{"compound": "Ga2Al3As3Sb2", "space_group": "#119", "method": "HSE06", "unit-cell volume [Å³]": 506.8, "number of formula units Z": 2}
{"compound": "CdCuAl4O8", "space_group": "#216", "method": "PBEsol", "unit-cell volume [Å³]": 562.2, "number of formula units Z": 4, "volume per atom [Å³]": 10.04}
{"compound": "BaCu3Si", "space_group": "#160", "method": "LDA", "unit-cell volume (hexagonal axes, 15 atoms) [Å³]": 274.1, "volume per atom [Å³]": 18.27}
{"compound": "Ba7CuFe8As16O44", "space_group": "#6", "method": "r²SCAN+U", "unit-cell volume (Z = 1) [Å³]": 1222}
{"compound": "RbCdCl3", "space_group": "#186", "method": "PBEsol", "unit-cell volume (Z = 2) [Å³]": 282.8}
{"compound": "MgCd2Be2Te5", "space_group": "I-4m2", "method": "mBEEF", "unit-cell volume (20 atoms) [Å³]": 588.2}
{"compound": "smithsonite (ZnCO3)", "space_group": "#167", "method": "PBE", "unit-cell volume (hexagonal axes, Z = 6) [Å³]": 294.4}
{"compound": "IrPtNi4Al6", "space_group": "I4mm", "method": "HSEsol", "unit-cell volume [Å³]": 295.3, "number of atoms in the cell": 24}